## orthorhombic MgRh2Al10 (space group Cmcm)
DFT (r2SCAN) results
bare conduction-electron plasma energy Ep: 3.01 eV
smallest eigenvalue of the unscreened plasma frequency tensor: 2.54 eV
lowest plasmon energy: 16.98 eV
αs (opaque sample): 35 %
daylight transmittance of a 10 nm film: 10 %
spectral width of the indefinite-permittivity range: 0.00 eV

## tetragonal ScCu5Ga2 (space group P4/mmm)
DFT (r2SCAN) results
bare conduction-electron plasma energy Ep: 5.04 eV
smallest eigenvalue of the unscreened plasma frequency tensor: 4.54 eV
lowest plasmon energy: 14.13 eV
localized surface plasmon resonance quality factor −ε1/ε2 at 633 nm: 0.53
αs (opaque sample): 39 %
daylight transmittance of a 10 nm film: 32 %

## monoclinic RbAu2Pb2 (space group C2/m)
DFT (r2SCAN) results
bare conduction-electron plasma energy Ep: 3.67 eV
smallest eigenvalue of the unscreened plasma frequency tensor: 2.03 eV
lowest plasmon energy: 9.31 eV
αs (opaque sample): 50 %
daylight transmittance of a 10 nm film: 29 %
spectral width of the indefinite-permittivity range: 0.00 eV

## orthorhombic Sc3MnGa2 (space group Cmmm)
DFT (r2SCAN) results
bare conduction-electron plasma energy Ep: 4.12 eV
smallest eigenvalue of the unscreened plasma frequency tensor: 3.93 eV
lowest plasmon energy: 14.08 eV
αs (opaque sample): 48 %
daylight transmittance of a 10 nm film: 26 %
spectral width of the indefinite-permittivity range: 0.00 eV